First-principles data

Within r²SCAN, Co4PtV (space group P6/mmm) is found to have a magnetic moment per formula unit of 5.11 μB.

Within r²SCAN+rVV10, H6O6SiZn (space group Pc) is found to have a magnetic moment per formula unit of 0.00 μB.

Within r²SCAN, AsGe4Te3Ti4 (space group P4mm) is found to have a magnetic moment of 0.00 μB per formula unit.

Within r²SCAN, SrHg (space group Fd-3m) is found to have a total spin moment of 0.00 μB/formula unit.